First-principles data

With r2SCAN, harmonic, at constant volume, we obtain for TaN (P-62m) an isochoric heat capacity at 298 K from r2SCAN harmonic lattice dynamics of 35.8 J/(mol K). In the lab, it shows a heat capacity of 41 J/(mol K) (ε, hexagonal).